Computed values

With DFT (r2SCAN), we obtain for C14 Os₂Pu a magnetic moment per formula unit of 4.07 μB. With DFT-PBEsol, we obtain for Ru2Cu7Al3 in I-4m2 a magnetic moment per formula unit of 0.28 μB. Calculations on AuCaSb in P6₃mc with r2SCAN+rVV10 yield a magnetic moment per formula unit of 0.00 μB. With r2SCAN+rVV10, we obtain for K2SnP2S6 in P-3 a magnetic moment per formula unit of 0.00 μB. With DFT (r2SCAN), we obtain for CsIrS₂ in P6₃/mmc a magnetic moment per formula unit of 0.00 μB. With r2SCAN+rVV10, we obtain for HfO₄Th in I4₁/a a magnetic moment per formula unit of 0.00 μB. With r2SCAN+U, we obtain for BaCu8Mg2V6O26 in Pm a magnetic moment per formula unit of 0.00 μB. Calculations on AlCa₂O₆Ta in R-3 with DFT (r2SCAN) yield a magnetic moment per formula unit of 0.00 μB. With hybrid DFT (HSE06), we obtain for Br₂ClFZn₂ in Cmc2₁ a magnetic moment per formula unit of 0.00 μB. With DFT (r2SCAN), we obtain for NbNi2Si2 in I4/mmm a magnetic moment per formula unit of 0.00 μB. With r2SCAN+rVV10, we obtain for LiCuCl4 in P21/c a magnetic moment per formula unit of 0.00 μB. Calculations on F₁₈Li₃Ti₄ in R-3 with DFT (r2SCAN) (remark: the magnetic order is undecided) yield a magnetic moment per formula unit of 1.0 μB. Calculations on Cu₂O₄Zn in Fd-3m with DFT (r2SCAN) yield a magnetic moment per formula unit of 4.00 μB. Calculations on GaSeCl in Pnnm with r2SCAN+rVV10 yield a magnetic moment per formula unit of 0.00 μB. Calculations on Al₂CoPt₂RuTi₂ in C222 with DFT-PBEsol (remark: another spin order may be lower) yield a magnetic moment per formula unit of 0.61 μB. With DFT (r2SCAN), we obtain for AlAsCdTe in Pmn2₁ a magnetic moment per formula unit of 0.00 μB.